compound & symmetry & method & cell volume per atom [Å³/atom] \\
\hline
VNbO5 & P4/nmm & vdW-DF2 & 14.5 \\
Ca2NiSn3 & Cm & r2SCAN & 24.4 \\